Ba2ZrTiO6 [Fm-3m], titanium vacancy (VTi) | DFT-HSE06 (remark: further charges may be stable) | charge-state transition level (0/+1) referenced to the VBM: 1.05 eV | donor ionization energy (0/+1): 2.82 eV | charge-state transition level (-4/0) referenced to the VBM: 1.29 eV | charge-state transition level (-4/0) under the CBM: 2.58 eV
Al2SiO5 [Pnnm], magnesium dopant on an aluminum site (MgAl), 4e Wyckoff site, (x, y, z) = (0, 0, 0.24) | DD-RSH-CAM (remark: further charges may be stable) | acceptor ionization energy (-1/0): 3.24 eV | charge-state transition level (-1/0) under the CBM: 6.16 eV
ferroelectric SrBi2Ta2O9, strontium vacancy (VSr) | r²SCAN with HSE06 band edges (remark: further charges may be stable) | charge-state transition level (-2/-1) referenced to the VBM: 0.92 eV | charge-state transition level (-2/-1) under the CBM: 2.83 eV
ZnInGaO4 [R3m], lithium dopant on a zinc site (LiZn) | DD-RSH-CAM | charge-state transition level (+2/+3) referenced to the VBM: 0.65 eV | charge-state transition level (+2/+3) under the CBM: 3.82 eV | acceptor ionization energy (-1/0): 1.95 eV | charge-state transition level (-1/0) under the CBM: 2.52 eV
Sc2TeO6 [P42/mnm], Te vacancy | DFT-HSE06 | charge-state transition level (-4/-2) referenced to the VBM: 2.33 eV | charge-state transition level (-4/-2) under the CBM: 2.01 eV | charge-state transition level (-6/-4) referenced to the VBM: 3.35 eV | charge-state transition level (-6/-4) under the CBM: 1.00 eV
zinc-blende CdTe, tellurium vacancy (VTe) | DD-RSH-CAM (remark: further charges may be stable) | charge-state transition level (0/+2) referenced to the VBM: 1.14 eV | charge-state transition level (0/+2) under the CBM: 0.83 eV
TeO2 [C2/c], native oxygen interstitial (O_i) | r²SCAN+rVV10 with HSE06 band edges (remark: further charges may be stable) | charge-state transition level (-2/0) referenced to the VBM: 2.00 eV | charge-state transition level (-2/0) under the CBM: 1.77 eV
tetradymite-type Bi2TeSe2, tellurium on the selenium site (TeSe) | r²SCAN+rVV10 with HSE06 band edges | charge-state transition level (0/+2) referenced to the VBM: 0.08 eV | charge-state transition level (0/+2) under the CBM: 1.11 eV